DFT results

AlNaSe<sub>2</sub> (space group No. 122), under uniaxial strain of -1.6% in the [110] direction; PBEsol; m<sub>e</sub>* 0.21 m_e
RbNaLiAsCl6 (space group R3); r2SCAN (remark: doubtful); m<sub>e</sub>* 1.49 m_e
Na<sub>2</sub>O<sub>6</sub>RhSc<sub>2</sub> (space group No. 12); r2SCAN; m<sub>e</sub>* 6.90 m_e
monoclinic CdO<sub>6</sub>Sr<sub>2</sub>W; r2SCAN; m<sub>e</sub>* 2.10 m_e
CaBeAsH (space group P3m1), on the lattice of CaBePH; PBEsol; m<sub>e</sub>* 0.65 m_e
F<sub>6</sub>HgSi (space group No. 148); r2SCAN; m<sub>e</sub>* 0.71 m_e
BaMoO<sub>8</sub>Tl<sub>2</sub>W (space group No. 160); BLYP (remark: doubtful); m<sub>e</sub>* 2.57 m_e
beta-Ge<sub>3</sub>N<sub>4</sub>, applied [1-100]–[11-20] shear of +2.4%; PBEsol+D3(BJ); m<sub>e</sub>* 0.27 m_e
Sc3AlSe6 (space group Cmc21); r2SCAN; m<sub>e</sub>* 1.00 m_e
LiWCl6 (space group P1); r2SCAN+U+rVV10; m<sub>e</sub>* 6.70 m_e
FrCsNaSb (space group P-3m1); LAK; m<sub>e</sub>* 0.16 m_e
As<sub>6</sub>PaRb<sub>3</sub>U<sub>2</sub> (space group No. 12); r2SCAN+rVV10; m<sub>e</sub>* 19.00 m_e
Ba<sub>2</sub>F<sub>8</sub>Hf (space group No. 8); r2SCAN; m<sub>e</sub>* 3.30 m_e
orthorhombic Cs2AgAs (space group Cmcm); r2SCAN+D4 (remark: doubtful); m<sub>e</sub>* 0.40 m_e
F<sub>4</sub>Sn (space group No. 15); LDA; m<sub>e</sub>* 0.50 m_e
Br<sub>6</sub>LiOsTl (space group No. 163); r2SCAN+rVV10; m<sub>e</sub>* 18.00 m_e
K2MnRh2S6 (space group C2/m); r2SCAN; m<sub>e</sub>* 3.60 m_e
cubic HfO<sub>3</sub>Pb; LDA+U; m<sub>e</sub>* 0.27 m_e
CaF<sub>4</sub>Zn (space group No. 14); r2SCAN; m<sub>e</sub>* 0.56 m_e
Cu3V4S8 (space group Cm); HSE06; m<sub>e</sub>* 4.40 m_e
Cd2Pb2SnS5 (space group R3m); r2SCAN (remark: doubtful); m<sub>e</sub>* 0.23 m_e
AgCl<sub>6</sub>CsFrIn (space group No. 216); PBEsol+SOC; m<sub>e</sub>* 0.26 m_e
FeO<sub>6</sub>PaPt (space group No. 163); r2SCAN+U; m<sub>e</sub>* 3.30 m_e
BrCrI<sub>2</sub> (space group No. 63); r2SCAN+rVV10 (remark: not the ground state); m<sub>e</sub>* 0.68 m_e